Computed values

Task: estimate the r²SCAN+rVV10 result for a neutral Ba vacancy in BaSb3 in C2/m (Ba-rich).
Answer: formation energy 3.98 eV